At the r²SCAN level, LaIrZn2 (R3m) shows a real part of the relative permittivity at 633 nm of -8.4 and an imaginary permittivity ε″ at 633 nm of 19.
According to r²SCAN, SrAu₂O₄ (I4₁/a) has a C11 of 147 GPa, a C12 of 69.7 GPa, a C13 of 82.3 GPa, a C33 of 258 GPa, a C44 of 48.6 GPa and a C66 of 41.4 GPa.
According to PET-MAD-S 1.6+D3(BJ) (machine-learned potential), LuGaCl₆ (C2) has a bulk elastic modulus of 17 GPa.
According to PBEsol, La₄B₂O₂N₃ (Cm) has a mean nearest-neighbour (NN) separation for nitrogen of 1.818 Å and a mean nearest-neighbour (NN) separation for oxygen of 1.492 Å.